According to r2SCAN, Sr3PtO6 in R-3 has a vibrational entropy (50 K) of 20 J/(mol K), a vibrational entropy (100 K) of 68 J/(mol K), a vibrational entropy (200 K) of 162 J/(mol K), a vibrational entropy (298 K) of 239 J/(mol K), a vibrational entropy (600 K) of 396 J/(mol K) and a vibrational entropy (1000 K) of 519 J/(mol K).
At the r2SCAN+U level, Bi2CoRuO8 in Cmmm shows a vibrational entropy (50 K) of 17 J/(mol K), a vibrational entropy (100 K) of 62 J/(mol K), a vibrational entropy (200 K) of 164 J/(mol K), a vibrational entropy (298 K) of 251 J/(mol K), a vibrational entropy (600 K) of 434 J/(mol K) and a vibrational entropy (1000 K) of 582 J/(mol K).
At the r2SCAN level, NiGaCr4S8 in F-43m shows a vibrational entropy (50 K) of 17 J/(mol K), a vibrational entropy (100 K) of 77 J/(mol K), a vibrational entropy (200 K) of 220 J/(mol K), a vibrational entropy (298 K) of 333 J/(mol K), a vibrational entropy (600 K) of 560 J/(mol K) and a vibrational entropy (1000 K) of 735 J/(mol K).
At the r2SCAN level, CuGa2AsSe2 in I-4m2 shows a vibrational entropy (50 K) of 25.8 J/(mol K), a vibrational entropy (100 K) of 74.4 J/(mol K), a vibrational entropy (200 K) of 154.8 J/(mol K), a vibrational entropy (298 K) of 209.4 J/(mol K), a vibrational entropy (600 K) of 310.8 J/(mol K) and a vibrational entropy (1000 K) of 386.4 J/(mol K).